With r2SCAN, we obtain for beta-ZrSi (space group Cmcm) a cell volume of 141.0 Å³, a number of atoms in the cell of 8 and a volume per atom of 17.62 Å³. With LDA, we obtain for Li2PtPdZn4 (space group R-3m) a cell volume (hexagonal axes) of 314.7 Å³ and a number of atoms in the cell of 24. Calculations on NaCuSe (space group P63/mmc) with PBEsol yield a cell volume (6 atoms) of 118.5 Å³. With PBEsol, we obtain for SrZnSbH (space group No. 156) a cell volume (4 atoms) of 81.72 Å³. With r2SCAN, we obtain for WFeB (space group Pnma) a cell volume (Z = 4) of 125.3 Å³ and a volume per atom of 10.44 Å³. With PBEsol, we obtain for UGe3 (space group Pm-3m) a cell volume (Z = 1) of 71.14 Å³ and a volume per atom of 17.78 Å³. Calculations on TiSe2 (space group I41/amd) with r2SCAN yield a cell volume (Z = 4) of 276.3 Å³. With PBEsol, we obtain for Sr4Hf3NbO12 (space group No. 2) a cell volume (20 atoms) of 265.9 Å³.